Simulation summary

Compound	Symmetry	Functional	Remark	Result
GaInCu2Te4	I-42m	HSE06 + SOC	-	undoped electrical conductivity over relaxation time along the a axis at 300 K 8.7e-06 ×10¹⁸ per Ω m s; undoped electrical conductivity over relaxation time along the a axis at 600 K 0.011 ×10¹⁸ per Ω m s; undoped electrical conductivity over relaxation time along the a axis at 900 K 0.16 ×10¹⁸ per Ω m s; undoped electrical conductivity over relaxation time along the c axis at 300 K 8.6e-06 ×10¹⁸ per Ω m s; undoped electrical conductivity over relaxation time along the c axis at 600 K 0.010 ×10¹⁸ per Ω m s; undoped electrical conductivity over relaxation time along the c axis at 900 K 0.14 ×10¹⁸ per Ω m s
PtSiSb	Pbca	r2SCAN + SOC	The undoped crystal's own electrons and holes change the coefficient by 10 μV/K or more up to 10¹⁸ per cm³ at 300 K, up to 10¹⁹ at 600 K and up to 10²⁰ at 900 K, and the second set's often at heavier doping and lower temperature too. Those values hang on the gap, and on giving electrons and holes the same relaxation time. HSE06 gives these bands a gap of 0.40 eV	undoped electrical conductivity over relaxation time along the c axis at 300 K 0.036 ×10¹⁸ per Ω m s; undoped electrical conductivity over relaxation time along the c axis at 600 K 0.76 ×10¹⁸ per Ω m s; undoped electrical conductivity over relaxation time along the c axis at 900 K 2.8 ×10¹⁸ per Ω m s
palladium dibromide	C2/c	r2SCAN + SOC	The undoped crystal's own electrons and holes change the coefficient by 10 μV/K or more up to 10¹⁸ per cm³ at 600 K and up to 10¹⁹ at 900 K, and the second set's often at heavier doping and lower temperature too. Those values, of which some even have their sign reversed, hang on the gap, and on giving electrons and holes the same relaxation time. r2SCAN usually makes a gap too narrow. HSE06 gives these bands a gap of 1.84 eV	σ/τ (undoped, 600 K) 0.0056 ×10¹⁸ per Ω m s; σ/τ (undoped, 900 K) 0.13 ×10¹⁸ per Ω m s
SmIrSi3	I4mm	r2SCAN + SOC	The undoped crystal's own electrons and holes change the coefficient by 10 μV/K or more up to 10²¹ per cm³ at 300 K, up to 10²¹ at 600 K and up to 10²¹ at 900 K, and the second set's often at heavier doping and lower temperature too. Those values hang on the overlap, and on giving electrons and holes the same relaxation time. In the DFT code and without spin-orbit coupling, HSE06 gives these bands no gap	σ/τ (undoped, 300 K) 330 ×10¹⁸ per Ω m s; σ/τ (undoped, 600 K) 330 ×10¹⁸ per Ω m s; σ/τ (undoped, 900 K) 330 ×10¹⁸ per Ω m s
HgZn2Se3	Cc	r2SCAN + SOC	The undoped crystal's own electrons and holes change the coefficient by 10 μV/K or more up to 10¹⁸ per cm³ at 900 K, and the second set's often at heavier doping and lower temperature too. Those values hang on the gap, and on giving electrons and holes the same relaxation time. r2SCAN usually makes a gap too narrow. HSE06 gives these bands a gap of 1.32 eV	intrinsic σ/τ along the most conductive axis at 600 K 0.0016 ×10¹⁸ per Ω m s; intrinsic σ/τ along the most conductive axis at 900 K 0.040 ×10¹⁸ per Ω m s; second-largest principal value of intrinsic σ/τ at 600 K 0.0015 ×10¹⁸ per Ω m s; second-largest principal value of intrinsic σ/τ at 900 K 0.037 ×10¹⁸ per Ω m s; smallest eigenvalue of the σ/τ tensor at zero doping and 600 K 0.0015 ×10¹⁸ per Ω m s; smallest eigenvalue of the σ/τ tensor at zero doping and 900 K 0.037 ×10¹⁸ per Ω m s
Sn4TeSe2S	P2/m	r2SCAN + SOC	The undoped crystal's own electrons and holes change the coefficient by 10 μV/K or more up to 10¹⁹ per cm³ at 300 K, up to 10²⁰ at 600 K and up to 10²⁰ at 900 K, and the second set's often at heavier doping and lower temperature too. Those values, of which some even have their sign reversed, hang on the overlap, and on giving electrons and holes the same relaxation time. r2SCAN can close a real gap. HSE06 gives these bands no gap	σ/τ (undoped, 300 K) 12 ×10¹⁸ per Ω m s; σ/τ (undoped, 600 K) 15 ×10¹⁸ per Ω m s; σ/τ (undoped, 900 K) 20 ×10¹⁸ per Ω m s
ScAsS3	Pnma	HSE06 + SOC	-	σ/τ (undoped, 900 K) 0.00098 ×10¹⁸ per Ω m s
cesium silver bismuth chloride double perovskite	Fm-3m	r2SCAN + SOC	-	σ/τ (undoped, 900 K) 0.00030 ×10¹⁸ per Ω m s
K4P3	Cmcm	HSE06 + SOC	-	undoped electrical conductivity over relaxation time along the a axis at 300 K 130 ×10¹⁸ per Ω m s; undoped electrical conductivity over relaxation time along the a axis at 600 K 130 ×10¹⁸ per Ω m s; undoped electrical conductivity over relaxation time along the a axis at 900 K 130 ×10¹⁸ per Ω m s
Ag8SF6	R-3	HSE06 + SOC	-	σ/τ (undoped, 600 K) 0.00023 ×10¹⁸ per Ω m s; σ/τ (undoped, 900 K) 0.014 ×10¹⁸ per Ω m s
InMg2AgSe4	Cm	r2SCAN + SOC	The undoped crystal's own electrons and holes change the coefficient by 10 μV/K or more up to 10¹⁸ per cm³ at 600 K and up to 10¹⁹ at 900 K, and the second set's often at heavier doping and lower temperature too. Those values, of which some even have their sign reversed, hang on the gap, and on giving electrons and holes the same relaxation time. r2SCAN usually makes a gap too narrow. HSE06 gives these bands a gap of 1.15 eV	intrinsic σ/τ along the most conductive axis at 600 K 0.024 ×10¹⁸ per Ω m s; intrinsic σ/τ along the most conductive axis at 900 K 0.29 ×10¹⁸ per Ω m s; second-largest principal value of intrinsic σ/τ at 600 K 0.015 ×10¹⁸ per Ω m s; second-largest principal value of intrinsic σ/τ at 900 K 0.17 ×10¹⁸ per Ω m s; smallest eigenvalue of the σ/τ tensor at zero doping and 600 K 0.011 ×10¹⁸ per Ω m s; smallest eigenvalue of the σ/τ tensor at zero doping and 900 K 0.12 ×10¹⁸ per Ω m s
black phosphorus (P)	-	HSE06 + SOC	-	undoped electrical conductivity over relaxation time along the a axis at 300 K 8.9e-05 ×10¹⁸ per Ω m s; undoped electrical conductivity over relaxation time along the a axis at 600 K 0.018 ×10¹⁸ per Ω m s; undoped electrical conductivity over relaxation time along the a axis at 900 K 0.18 ×10¹⁸ per Ω m s; relaxation-time-normalized electrical conductivity of the undoped crystal parallel to the b axis at 300 K 0.00040 ×10¹⁸ per Ω m s; relaxation-time-normalized electrical conductivity of the undoped crystal parallel to the b axis at 600 K 0.061 ×10¹⁸ per Ω m s; relaxation-time-normalized electrical conductivity of the undoped crystal parallel to the b axis at 900 K 0.43 ×10¹⁸ per Ω m s
Au2SrP4	Fddd	HSE06 + SOC	-	σ/τ (undoped, 300 K) 0.00078 ×10¹⁸ per Ω m s; σ/τ (undoped, 600 K) 0.15 ×10¹⁸ per Ω m s; σ/τ (undoped, 900 K) 1.1 ×10¹⁸ per Ω m s
SnSc2Te4	C2/m	HSE06 + SOC	-	intrinsic σ/τ along the most conductive axis at 300 K 0.012 ×10¹⁸ per Ω m s; intrinsic σ/τ along the most conductive axis at 600 K 0.44 ×10¹⁸ per Ω m s; intrinsic σ/τ along the most conductive axis at 900 K 1.8 ×10¹⁸ per Ω m s; second-largest principal value of intrinsic σ/τ at 300 K 0.0072 ×10¹⁸ per Ω m s; second-largest principal value of intrinsic σ/τ at 600 K 0.32 ×10¹⁸ per Ω m s; second-largest principal value of intrinsic σ/τ at 900 K 1.5 ×10¹⁸ per Ω m s
selenium	C222_1	HSE06 + SOC	-	undoped electrical conductivity over relaxation time along the a axis at 900 K 6.2e-05 ×10¹⁸ per Ω m s; relaxation-time-normalized electrical conductivity of the undoped crystal parallel to the b axis at 900 K 3.7e-05 ×10¹⁸ per Ω m s; undoped electrical conductivity over relaxation time along the c axis at 900 K 6.4e-05 ×10¹⁸ per Ω m s
alpha-NaFeO2-type HfSrN2	-	HSE06 + SOC	-	undoped electrical conductivity over relaxation time along the a axis at 600 K 0.00011 ×10¹⁸ per Ω m s; undoped electrical conductivity over relaxation time along the a axis at 900 K 0.0083 ×10¹⁸ per Ω m s; undoped electrical conductivity over relaxation time along the c axis at 600 K 8.5e-05 ×10¹⁸ per Ω m s; undoped electrical conductivity over relaxation time along the c axis at 900 K 0.0067 ×10¹⁸ per Ω m s
ordered Cd0.2Zn0.8O	I-4m2	r2SCAN + SOC	The undoped crystal's own electrons and holes change the coefficient by 10 μV/K or more up to 10¹⁸ per cm³ at 600 K and up to 10¹⁹ at 900 K, and the second set's often at heavier doping and lower temperature too. Those values, of which some even have their sign reversed, hang on the gap, and on giving electrons and holes the same relaxation time. r2SCAN usually makes a gap too narrow. HSE06 gives these bands a gap of 1.88 eV	undoped electrical conductivity over relaxation time along the a axis at 600 K 0.0084 ×10¹⁸ per Ω m s; undoped electrical conductivity over relaxation time along the a axis at 900 K 0.15 ×10¹⁸ per Ω m s; undoped electrical conductivity over relaxation time along the c axis at 600 K 0.0083 ×10¹⁸ per Ω m s; undoped electrical conductivity over relaxation time along the c axis at 900 K 0.14 ×10¹⁸ per Ω m s
Cd2SrSb2	P-3m1	HSE06 + SOC	-	undoped electrical conductivity over relaxation time along the a axis at 300 K 0.00072 ×10¹⁸ per Ω m s; undoped electrical conductivity over relaxation time along the a axis at 600 K 0.10 ×10¹⁸ per Ω m s; undoped electrical conductivity over relaxation time along the a axis at 900 K 0.70 ×10¹⁸ per Ω m s; undoped electrical conductivity over relaxation time along the c axis at 300 K 0.00014 ×10¹⁸ per Ω m s; undoped electrical conductivity over relaxation time along the c axis at 600 K 0.025 ×10¹⁸ per Ω m s; undoped electrical conductivity over relaxation time along the c axis at 900 K 0.20 ×10¹⁸ per Ω m s
ordered Ba1.5Sr0.5Ge	Ibam	HSE06 + SOC	-	undoped electrical conductivity over relaxation time along the c axis at 300 K 0.013 ×10¹⁸ per Ω m s; undoped electrical conductivity over relaxation time along the c axis at 600 K 0.36 ×10¹⁸ per Ω m s; undoped electrical conductivity over relaxation time along the c axis at 900 K 1.4 ×10¹⁸ per Ω m s
Ga3AsTeSe2	Cm	HSE06 + SOC	-	intrinsic σ/τ along the most conductive axis at 600 K 0.0012 ×10¹⁸ per Ω m s; intrinsic σ/τ along the most conductive axis at 900 K 0.035 ×10¹⁸ per Ω m s; second-largest principal value of intrinsic σ/τ at 600 K 0.00089 ×10¹⁸ per Ω m s; second-largest principal value of intrinsic σ/τ at 900 K 0.026 ×10¹⁸ per Ω m s; smallest eigenvalue of the σ/τ tensor at zero doping and 600 K 0.00044 ×10¹⁸ per Ω m s; smallest eigenvalue of the σ/τ tensor at zero doping and 900 K 0.012 ×10¹⁸ per Ω m s
ordered Mg0.25Cd0.75Te	Amm2	r2SCAN + SOC	-	σ/τ (undoped, 900 K) 0.0012 ×10¹⁸ per Ω m s
Pb6Se5	C2/m	r2SCAN + SOC	The undoped crystal's own electrons and holes change the coefficient by 10 μV/K or more up to 10²⁰ per cm³ at 300 K, up to 10²¹ at 600 K and up to 10²¹ at 900 K, and the second set's often at heavier doping and lower temperature too. Those values, of which some even have their sign reversed, hang on the overlap, and on giving electrons and holes the same relaxation time. r2SCAN can close a real gap. HSE06 gives these bands no gap	smallest eigenvalue of the σ/τ tensor at zero doping and 300 K 37 ×10¹⁸ per Ω m s; smallest eigenvalue of the σ/τ tensor at zero doping and 600 K 42 ×10¹⁸ per Ω m s; smallest eigenvalue of the σ/τ tensor at zero doping and 900 K 48 ×10¹⁸ per Ω m s
Zr3N4	Fd-3m	r2SCAN + SOC	The undoped crystal's own electrons and holes change the coefficient by 10 μV/K or more up to 10¹⁸ per cm³ at 900 K, and the second set's often at heavier doping and lower temperature too. Those values hang on the gap, and on giving electrons and holes the same relaxation time. r2SCAN usually makes a gap too narrow. HSE06 gives these bands a gap of 1.59 eV	σ/τ (undoped, 600 K) 0.0011 ×10¹⁸ per Ω m s; σ/τ (undoped, 900 K) 0.045 ×10¹⁸ per Ω m s
Nb2Ir2InSb	I-42d	HSE06 + SOC	-	σ/τ (undoped, 600 K) 0.00035 ×10¹⁸ per Ω m s; σ/τ (undoped, 900 K) 0.017 ×10¹⁸ per Ω m s
zinc tin arsenide	R3m	r2SCAN + SOC	The undoped crystal's own electrons and holes change the coefficient by 10 μV/K or more up to 10¹⁹ per cm³ at 300 K, up to 10²⁰ at 600 K and up to 10²⁰ at 900 K, and the second set's often at heavier doping and lower temperature too. Those values, of which some even have their sign reversed, hang on the gap, and on giving electrons and holes the same relaxation time. r2SCAN usually makes a gap too narrow. HSE06 gives these bands a gap of 0.04 eV	σ/τ (undoped, 300 K) 1.1 ×10¹⁸ per Ω m s; σ/τ (undoped, 600 K) 4.7 ×10¹⁸ per Ω m s; σ/τ (undoped, 900 K) 10 ×10¹⁸ per Ω m s
SrSe2	I4/mcm	HSE06 + SOC	-	undoped electrical conductivity over relaxation time along the a axis at 900 K 0.0019 ×10¹⁸ per Ω m s; undoped electrical conductivity over relaxation time along the c axis at 900 K 0.00027 ×10¹⁸ per Ω m s
BiScS3	P21/m	HSE06 + SOC	-	σ/τ (undoped, 900 K) 0.0015 ×10¹⁸ per Ω m s
Al2SrSb2	R-3m	HSE06 + SOC	-	undoped electrical conductivity over relaxation time along the a axis at 300 K 0.0067 ×10¹⁸ per Ω m s; undoped electrical conductivity over relaxation time along the a axis at 600 K 0.29 ×10¹⁸ per Ω m s; undoped electrical conductivity over relaxation time along the a axis at 900 K 1.3 ×10¹⁸ per Ω m s; undoped electrical conductivity over relaxation time along the c axis at 300 K 0.0094 ×10¹⁸ per Ω m s; undoped electrical conductivity over relaxation time along the c axis at 600 K 0.39 ×10¹⁸ per Ω m s; undoped electrical conductivity over relaxation time along the c axis at 900 K 1.6 ×10¹⁸ per Ω m s
Ni4TiHf2Sb4	I-42m	r2SCAN + SOC	The undoped crystal's own electrons and holes change the coefficient by 10 μV/K or more up to 10¹⁸ per cm³ at 600 K and up to 10¹⁹ at 900 K, and the second set's often at heavier doping and lower temperature too. Those values hang on the gap, and on giving electrons and holes the same relaxation time. HSE06 gives these bands a gap of 0.73 eV	undoped electrical conductivity over relaxation time along the a axis at 300 K 1.6e-05 ×10¹⁸ per Ω m s; undoped electrical conductivity over relaxation time along the a axis at 600 K 0.026 ×10¹⁸ per Ω m s; undoped electrical conductivity over relaxation time along the a axis at 900 K 0.37 ×10¹⁸ per Ω m s; undoped electrical conductivity over relaxation time along the c axis at 300 K 9.9e-06 ×10¹⁸ per Ω m s; undoped electrical conductivity over relaxation time along the c axis at 600 K 0.015 ×10¹⁸ per Ω m s; undoped electrical conductivity over relaxation time along the c axis at 900 K 0.25 ×10¹⁸ per Ω m s
PtBaF	R-3m	r2SCAN + SOC	The undoped crystal's own electrons and holes change the coefficient by 10 μV/K or more up to 10¹⁹ per cm³ at 600 K and up to 10²⁰ at 900 K, and the second set's often at heavier doping and lower temperature too. Those values, of which some even have their sign reversed, hang on the gap, and on giving electrons and holes the same relaxation time. r2SCAN usually makes a gap too narrow. HSE06 gives these bands a gap of 0.75 eV	undoped electrical conductivity over relaxation time along the a axis at 300 K 0.00048 ×10¹⁸ per Ω m s; undoped electrical conductivity over relaxation time along the a axis at 600 K 0.13 ×10¹⁸ per Ω m s; undoped electrical conductivity over relaxation time along the a axis at 900 K 1.0 ×10¹⁸ per Ω m s; undoped electrical conductivity over relaxation time along the c axis at 300 K 0.00027 ×10¹⁸ per Ω m s; undoped electrical conductivity over relaxation time along the c axis at 600 K 0.071 ×10¹⁸ per Ω m s; undoped electrical conductivity over relaxation time along the c axis at 900 K 0.52 ×10¹⁸ per Ω m s
Cd2OS	I-42d	r2SCAN + SOC	The undoped crystal's own electrons and holes change the coefficient by 10 μV/K or more up to 10¹⁸ per cm³ at 600 K and up to 10¹⁹ at 900 K, and the second set's often at heavier doping and lower temperature too. Those values, of which some even have their sign reversed, hang on the gap, and on giving electrons and holes the same relaxation time. r2SCAN usually makes a gap too narrow. HSE06 gives these bands a gap of 1.33 eV	undoped electrical conductivity over relaxation time along the a axis at 600 K 0.0090 ×10¹⁸ per Ω m s; undoped electrical conductivity over relaxation time along the a axis at 900 K 0.15 ×10¹⁸ per Ω m s; undoped electrical conductivity over relaxation time along the c axis at 600 K 0.010 ×10¹⁸ per Ω m s; undoped electrical conductivity over relaxation time along the c axis at 900 K 0.16 ×10¹⁸ per Ω m s
silver orthoarsenate	R3c	HSE06 + SOC	-	σ/τ (undoped, 900 K) 0.0023 ×10¹⁸ per Ω m s